Computed values

compound & space group & theory & theoretical energy band gap [eV] \\
\hline
YSI & Pmmn, No. 59 & r2SCAN+D3 & 3.02 \\